trigonal Ag3SbO3 [P-31m, #162] | r2SCAN+rVV10 | volumetric mass density 8.06 g cm⁻³ | energy of cohesion 3.78 eV/atom | N(EF) 0.088 per eV per atom
tetragonal intermetallic FeNi3 [P4/mmm, #123] | DFT-PBEsol (remark: not the ground state) | volumetric mass density 9.093 g cm⁻³ | mean nearest-neighbor separation 2.463 Å | lattice constant a 3.489 Å | cell length c 6.959 Å | mean Ni-site bond distance (CN = 12) 2.465 Å
monoclinic intermetallic VPd5 [C2/m, #12] | DFT (r2SCAN) | volumetric mass density 10.98 g cm⁻³ | energy relative to competing phases 21 meV atom⁻¹ | energy of cohesion 4.40 eV/atom | N(EF) 0.84 per eV per atom
Y2Ti3B2 [Pmmn] | DFT (r2SCAN) | volumetric mass density 4.71 g cm⁻³ | energy relative to competing phases 135 meV atom⁻¹ | energy of cohesion 5.33 eV/atom | N(EF) 0.86 per eV per atom
tetragonal intermetallic Co5Ni2Pt5 [P4/mmm, #123] | DFT (r2SCAN) | volumetric mass density 14.87 g cm⁻³ | energy relative to competing phases 29 meV atom⁻¹ | energy of cohesion 5.22 eV/atom | N(EF) 0.82 per eV per atom
glassy Si19.4O59.7Pb21 | r2SCAN+rVV10 (remark: a learned potential made the glass) | specific mass 5.92 g cm⁻³
monoclinic silver copper palladium oxide (AgCuPdO2) [C2/m, #12] | DFT (r2SCAN) | volumetric mass density 8.04 g cm⁻³ | energy relative to competing phases 87 meV atom⁻¹ | energy of cohesion 3.79 eV/atom
Ru3AlSb4 [Cmc21] | r2SCAN+rVV10 | volumetric mass density 8.90 g cm⁻³ | energy relative to competing phases 167 meV atom⁻¹ | energy of cohesion 4.61 eV/atom | N(EF) 0.44 per eV per atom